First-principles data

compound  space group  case  theory  longest distance from F to its first shell of neighbours [Å]  strain normal to the (100) plane [%]
BaAg2IrF8  P2/m, monoclinic  +3% isotropic strain within the (100) plane  r2SCAN  2.984  -2.715